Simulation summary

r2SCAN+rVV10 predicts that Ba4CaSe5 [R-3m] has a mean Ba Bader volume of 28.0 Å3, a mean Ca Bader volume of 15.1 Å3 and a mean Se Bader volume of 42.3 Å3.

r2SCAN+rVV10 gives Cs3Sc2As3 [P2_1/m] a mean Cs Bader volume of 40.4 Å3, a mean Sc Bader volume of 13.0 Å3 and a mean As Bader volume of 46.7 Å3.

r2SCAN meta-GGA gives LaNi2Ga [R-3m] a mean La Bader volume of 22.9 Å3, a mean Ni Bader volume of 16.3 Å3 and a mean Ga Bader volume of 17.2 Å3.

r2SCAN meta-GGA gives Tl2W2O7 [P21/c] a mean Tl Bader volume of 27.2 Å3, a mean W Bader volume of 9.0 Å3 and a mean O Bader volume of 13.8 Å3.

r2SCAN meta-GGA gives Li2Nd2Ge3 [Cmcm] a mean Li Bader volume of 3.5 Å3, a mean Nd Bader volume of 22.0 Å3 and a mean Ge Bader volume of 31.0 Å3.

r2SCAN meta-GGA predicts that CaYB12 [Fm-3m] has a mean Ca Bader volume of 12.9 Å3, a mean Y Bader volume of 15.2 Å3 and a mean B Bader volume of 9.2 Å3.

r2SCAN meta-GGA gives Ca2PtAu3Ga4 [P-4m2] a mean Ca Bader volume of 14.2 Å3, a mean Pt Bader volume of 24.7 Å3, a mean Au Bader volume of 26.9 Å3 and a mean Ga Bader volume of 16.1 Å3.

r2SCAN meta-GGA predicts that Cs3AgCa2F9 [C2/m] has a mean Cs Bader volume of 32.2 Å3, a mean Ag Bader volume of 14.8 Å3, a mean Ca Bader volume of 11.5 Å3 and a mean F Bader volume of 15.4 Å3.